{"compound": "GeSi3O8", "space_group": "R3m", "method": "rigid-ion Morse (force field)", "volume of the unit cell (hexagonal axes, 36 atoms) [Å³]": 645.8}